First-principles data

Calculations on PbPoO3 (space group Cc) with r2SCAN+rVV10 yield a volume of the unit cell of 323.2 Å³ and a number of atoms in the cell of 20.
With HSE, we obtain for HgAl2 (space group Fm-3m) a volume of the unit cell (Z = 4) of 243.8 Å³.